First-principles data

Cm₃Pd₂Ga₅Al₄ (space group C2/m) by DFT-r2SCAN -> volume of the conventional unit cell 533.1 Å³, number of atoms in the cell 28